Computed values

dicopper antimonide (Cu₂Sb) [#225], in the unit cell of Rh₂Sb | AM05 | theoretical band gap 0.00 eV [measured: unstrained Cu2Sb (P4/nmm): band gap 0 eV (a metal, no gap)]